NbFe4Ir (F-43m, cubic); DFT (r2SCAN); magnetic moment: 9.99 μB per formula unit